Simulation summary

Be2Zn7As6 (P-1, #2) (temperature: 300) was studied in Boltzmann equation in the hybrid HSE06, where its HSE06 average phonon linewidth-to-frequency ratio at 300 K equals 10.0 %.